Simulation summary

We ran r2SCAN+rVV10 on Ca3Cu2Zn2Bi4 (space group P-3m1) and found that its solar absorptance of an opaque sample is 53 %, its VLT (10 nm film) is 16 %, its hyperbolic spectral bandwidth Δ(ħω) is 0.00 eV and its average imaginary part of the interband relative permittivity (800–2500 nm) is 3.2.